SevenNet-l3i5 (machine-learned potential) predicts that CoTiGe2Si2 (space group R3m) has a cell volume V (hexagonal axes) of 286.0 Å³ and a number of atoms in the cell of 18.
AM05 predicts that CuRh (space group Amm2) has a unit cell volume (12 atoms) of 150.8 Å³.